fcc Au(100) on a tetragonal SnO$_{2}$(110) substrate was studied in r²SCAN+rVV10, where its minimum distance across the interface d$_{min}$ equals 2.19 Å and its interface dipole equals -1.05 eV.
Within a learned potential, quasi-harmonic to first order, on a structure that the potential relaxed and DFT didn't, Sc$_{8}$O [No. 164] is found to have an α$_{c}$ (300 K, MLIP) of 15.6 ppm/K.
Within r²SCAN+U, NpRb$_{6}$O$_{6}$ [No. 148] is found to have a ΔE$_{f}$ of -2.05 eV/atom.
Within r²SCAN+rVV10, C$_{5}$H$_{12}$CdCl$_{3}$N [No. 9] is found to have a compression modulus of 18 GPa.
Within DFT-HSE06, a (100)-oriented TiBa$_{4}$As$_{4}$ surface [No. 218] (terminated by 4 Ba (out of Ba$_{4}$As$_{2}$) over 2 Ba, 2 As, 4 As and 3 Ti, from the bulk band edges) is found to have a VBM depth below vacuum of 2.82 eV.
Within r²SCAN+rVV10 shifted to the HSE06 gap, TcCu$_{2}$Br$_{6}$ [No. 148] is found to have a calculated absorption onset energy minus bandgap of 0.07 eV, a direct-transition absorption onset at α = 10 × 10⁴ cm⁻¹ of 1.81 eV, an α at 589 nm (direct transitions only) of 43 per μm and a theoretical maximum power conversion efficiency of a 0.5 μm thick solar cell from direct absorption of 27.3 %.
Ca3Ga3Si2 [Cmcm] was studied in DFT-r2SCAN, where its mean energy for a set of vacant lattice sites equals 0.67 eV.
AlInBi4Se8 [P2/m] (-2% uniaxial strain along [100]) was studied in DFT-PBEsol (remark: doubtful: it relaxed to a cell whose proportions differ from the given one's by over 8%), where its mean density of states in a window of roughly ±0.4 eV centred on E$_{F}$ equals 0.419 states/eV per atom, its strain energy E$_{s}$ equals 1.728 meV per atom and its σ (uniaxial, tension positive) equals -1.080 GPa.
Within DFT-r2SCAN, TiHf$_{4}$C$_{5}$ [No. 87] is found to have an electron occupation of the 5d subshell per hafnium atom of 2.8, an electron occupation of the 3d subshell per titanium atom of 2.6, an occupied Ti 3d band center relative to the Fermi level of -2.72 eV, an electron occupation of the 2p subshell per carbon atom of 3.3 and an occupied C 2p band center relative to the Fermi level of -2.87 eV.
Within DFT-r2SCAN, PdZnSr$_{3}$O$_{6}$ [No. 167] is found to have a hole Fröhlich coupling constant of 3.64, a stabilisation energy of the hole polaron of 196 meV, a hole-polaron mass m$_{pol}$ of 5.1 m0 and an average ħω_LO of 51 meV.
CoBaP [No. 129] was studied in r²SCAN+rVV10, where its abs(C$_{Q}$) for Co equals 28.4 MHz, its highest Co NQR frequency equals 6.08 MHz, its V$_{zz}$ at the P nucleus equals 0.39 ×10²¹ V/m² and its phosphorus electric field gradient (EFG) asymmetry parameter equals 0.00.
Within DFT-PBEsol, Zn2SiTe4 [I-42m] is found to have a min. optical phonon freq. at Γ (imag. as negative) of 57.12 1/cm, an average electronic part of the relative permittivity of 9.810 and a n$_{avg}$ (long-wavelength limit, mean over directions) of 3.132.
Within DFT-HSE06, Zn5Sn3Se8 [R-3m] is found to have a volume of 21.9 Å³ per atom.
Sr2B2O5 [Immm] was studied in DFT-r2SCAN, where its conduction-band effective mass equals 0.58 m0.
Within DFT-r2SCAN, AuCu3-type Sn$_{3}$Th [No. 221] (remark: metallic, and in good metals electrons carry most of the heat) is found to have a K/G of 2.59, a longitudinal wave velocity of 3.51 km s⁻¹, a transverse speed of sound of 1.77 km s⁻¹, a Debye-averaged speed of sound of 1.98 km s⁻¹, a Debye temperature (Θ$_{D}$) of 198 K and an amorphous limit of the lattice thermal conductivity of 0.44 W/mK.
Within DFT-r2SCAN, VZn$_{2}$N$_{3}$ [No. 36] is found to have an elastic constant C$_{11}$ of 269 GPa, an elastic constant C$_{12}$ of 119 GPa, an elastic constant C$_{13}$ of 115 GPa, an elastic constant C$_{22}$ of 265 GPa, an elastic constant C$_{23}$ of 128 GPa and an elastic constant C$_{33}$ of 285 GPa.